First-principles data

crystal & symmetry & case & functional & remark & electronic heat capacity coefficient γ [mJ/(mol K²)] \\
\hline
monoclinic VNb₂N₃ & No. 8 & - & PBEsol+DMFT & - & 1.296 \\
trigonal ScPd₂AgGa₂ & No. 164 & - & PBEsol+DMFT & - & 6.018 \\
orthorhombic LaNi₂AsN & No. 63 & shear strain of +3% between the [001] and [010] directions & PBEsol+DMFT & - & 10.680 \\
VCrP8 & C2 & on the lattice of TiCrP8 & PBEsol+DMFT & - & 13.54 \\
monoclinic NiVO₄ & No. 13 & at p = 6 GPa & PBEsol+DMFT & - & 31.842 \\
hexagonal Cr₂MoVN₄ & No. 187 & -0.75% biaxial strain parallel to (0001) & PBEsol+DMFT & - & 14.496 \\
monoclinic Co₄PdPt₃ & No. 8 & - & PBEsol+DMFT & - & 148.88 \\
WCr₂ & - & slab model of the (001) surface, film thickness ~13 Å & PBEsol+DMFT & - & 22.476 \\
tetragonal WV₂CN₂ & No. 139 & - & PBEsol+DMFT & - & 18.204 \\
cubic CaYRh₂ & No. 225 & same cell size and shape as CaYPt₂ & PBEsol+DMFT & - & 3.440 \\
hexagonal Sr₂PdGa₃ & No. 187 & - & PBEsol+DMFT & - & 8.670 \\
Ir3Fe & Cmcm & -1% biaxial strain in the (001) plane & PBEsol+DMFT & - & 16.732 \\
tetragonal Co₈Pt & No. 139 & +0.5% uniaxial strain parallel to [110] & PBEsol+DMFT & - & 113.76 \\
trigonal HfNbS₄ & No. 164 & - & PBEsol+DMFT & - & 7.446 \\
cubic IrCoAl₂ & No. 225 & - & PBEsol+DMFT & - & 6.296 \\
rhombohedral TiPt₂Al₄ & No. 166 & -0.75% biaxial strain parallel to (11-20) & PBEsol+DMFT & - & 21.084 \\
Fe2Cu4AlIn7 & C2 & - & PBEsol+DMFT & - & 110.25 \\
tetragonal Sc₄TiIr₅ & No. 123 & (110) face, 4.4 Å thin film & PBEsol+DMFT & - & 12.50 \\
tetragonal HfFeGe & No. 139 & - & PBEsol+DMFT & - & 26.817 \\
cubic Co₃Ga & No. 221 & -2% biaxial strain parallel to (001) & PBEsol+DMFT & - & 45.08 \\
tetragonal Os₄Ni₅ & No. 139 & - & PBEsol+DMFT & - & 25.218 \\
tetragonal Pd₂NiGa & No. 123 & - & PBEsol+DMFT & doubtful: differences from other cells or methods may come from unequal k-meshes, smearings or other settings & 44.04 \\
tetragonal CoNiZn₂ & No. 123 & - & PBEsol+DMFT & - & 6.592 \\
orthorhombic IrNi₅ & No. 65 & -1.5% biaxial strain parallel to (010) & PBEsol+DMFT & - & 39.948 \\